{"formula": "tetragonal InScAl2N4", "sg": "P-42m", "xc": "rVV10", "unit cell volume [Å³]": 103.6, "number of atoms in the cell": 8}
{"formula": "monoclinic CuP4", "sg": "P21/c", "xc": "r2SCAN meta-GGA", "unit cell volume (Z = 2) [Å³]": 168.0}
{"formula": "rhombohedral BiNi2ScO6", "sg": "R3", "xc": "r2SCAN+U", "unit cell volume (hexagonal axes) [Å³]": 340.8, "number of atoms in the cell": 30}
{"formula": "monoclinic Sr2Ti3O8", "sg": "C2/m", "xc": "r2SCAN meta-GGA", "unit cell volume (26 atoms) [Å³]": 347.9}
{"formula": "triclinic CsLiFeCl4", "sg": "P-1", "xc": "r2SCAN+U+rVV10", "unit cell volume [Å³]": 350.1, "number of atoms in the cell": 14}
{"formula": "monoclinic HfZrS3Se", "sg": "C2/m", "xc": "r2SCAN+D3(BJ)", "unit cell volume [Å³]": 559.8, "number of formula units Z": 4}
{"formula": "trigonal CaHfS3 (calcium hafnium sulfide)", "sg": "P3m1", "xc": "r2SCAN meta-GGA", "unit cell volume (Z = 1) [Å³]": 110.0}
{"formula": "monoclinic BaSrBi2Sb2", "sg": "Cm", "xc": "PET-OMAD-S (machine-learned potential)", "unit cell volume [Å³]": 422.3, "number of formula units Z": 2, "volume per atom [Å³]": 35.19}
{"formula": "monoclinic Cu2Al2SeS3", "sg": "C2", "xc": "r2SCAN meta-GGA", "unit cell volume [Å³]": 305.3, "number of formula units Z": 2}
{"formula": "CaSiAs2", "sg": "I-42d", "xc": "r2SCAN meta-GGA", "unit cell volume [Å³]": 386.2, "number of atoms in the cell": 16, "volume per atom [Å³]": 24.14}
{"formula": "tetragonal BaAu4SnSb2", "sg": "P4/mmm", "xc": "r2SCAN+rVV10", "unit cell volume (8 atoms) [Å³]": 199.8}
{"formula": "tetragonal Sr2ScNbO6", "sg": "P4/mmm", "xc": "MACE-MPA-0 (machine-learned potential)", "unit cell volume [Å³]": 137.2, "number of formula units Z": 1}